Simulation summary

At the r²SCAN level, Cs2 F6 Hg1 Pd1 [I4/mmm, #139] shows a nearest neighbours (Pd–F) of 1.99 Å, a nearest neighbours (Hg–F) of 2.04 Å and a nearest neighbours (Cs–F) of 3.18 Å.

According to r2SCAN+rVV10, Nd2 Rb2 Se6 Zr1 [C2/m, #12] (remark: 4f levels left out) has an energy above hull of 21 meV/atom and a density of 4.71 g/cm³.

According to HSE, PtGe2Te2I4 [P-3m1] has a calculated least direct gap of 1.04 eV and a calculated band gap with spin-orbit coupling of 0.72 eV.

According to r²SCAN, CuAu7 [Fm-3m] has a mean Bader charge (Cu) of 0.41 e and a mean Bader charge (Au) of -0.06 e.

At the r²SCAN level, C$_{11}$H$_{15}$NO$_5$ [P$\bar{1}$, #2] shows a r2SCAN gap without the coupling of 2.48 eV.

According to r2SCAN+rVV10, Rb1 Rh1 Se3 U1 [Cmcm, #63] has a states at Fermi level with spin-orbit coupling of 0.39 per eV per atom.

At the HSE level, zinc blende BeS (+2% uniaxial strain along [001]) shows a calculated smallest direct gap of 6.811 eV.

At the r²SCAN level, a (010)-oriented surface of Co2 Sn3 Y3 [C2/m, #12] (8.6 Å film) shows a density of states within about 0.2 eV of the Fermi level of 0.789 states/eV per atom.

At the r²SCAN level, Be1 Cd3 Mg2 Te6 [P3m1, #156] shows a hole mass (harmonic mean over directions) of 0.346 m_e, a shear modulus (Hill average) of 14.62 GPa, a Young's modulus (Hill average) of 39.22 GPa, an elastic constant C11 of 60.98 GPa and an elastic constant C12 of 30.84 GPa.

At the HSE06+SOC level, n-type conduction in rhombohedral alite (Ca$_3$SiO$_5$) shows a Seebeck coefficient at 900 K (doping 1e+18 per cm³) of -549 μV/K, a Seebeck coefficient at 900 K (doping 1e+19 per cm³) of -352 μV/K and a Seebeck coefficient at 900 K (doping 1e+20 per cm³) of -168 μV/K.

According to Boltzmann equation in PET-OMat, on a structure that the potential relaxed and DFT didn't, Cs4MnO4 [C2] (temperature: 300) has a mean width of the phonons, as a share of their frequency, at 300 K by the Boltzmann equation in a learned potential of 17.90 %.

According to DD-RSH-CAM, Mg on Nd's site in RbNdMo2O8 [Pbcn] (remark: 4f levels left out) has a transition level above valence band (+1/0) of 1.84 eV, a transition level below conduction band (+1/0) of 5.31 eV, a transition level above valence band (0/-1) of 2.73 eV and a transition level below conduction band (0/-1) of 4.42 eV.